Computed values

Crystal  Symmetry  Theory  Result
tetragonal GeS2  I-42d  RPBE+D3  cell volume V (12 atoms) 287.7 Å³; volume per atom 23.98 Å³
UPtSn  P6̄2m, hexagonal  PET-OMat-S (machine-learned potential)  cell volume V 200.2 Å³; number of atoms in the cell 9
Rb₂Li₂SnO₄  C2/m, monoclinic  hybrid DFT (HSE06)  cell volume V (Z = 2) 245.0 Å³; volume per atom 13.61 Å³
Sc₃PdC₄  Immm, orthorhombic  DFT (r2SCAN)  cell volume V (Z = 2) 188.2 Å³; volume per atom 11.76 Å³
SnGeCS  R3m, rhombohedral  PBE+D3(BJ)  cell volume V (hexagonal axes) 237.8 Å³; number of formula units Z 3
CaCu₂SiTe₃S  Pc, monoclinic  PBEsol+D3(BJ)  cell volume V (Z = 2) 395.0 Å³
ZrTa₃N₆  Pmc2₁, orthorhombic  DFT (r2SCAN)  cell volume V 204.8 Å³; number of atoms in the cell 20
ordered RhGa₀.₅Al₀.₅  Fm3̄m, cubic  DFT (r2SCAN)  cell volume V (16 atoms) 213.6 Å³; volume per atom 13.35 Å³